With r²SCAN+U, we obtain for a substitutionally disordered alloy of LaPd0.25Ti0.75O3 (Pnma) (remark: The cell didn't keep the structure that is given, since its atoms moved up to 1.2 Å from their sites, so its values are those of a distorted form) an average length of the titanium–oxygen bonds in this structure of 2.02 angstrom and an average length of the palladium–oxygen bonds in this structure of 2.48 angstrom.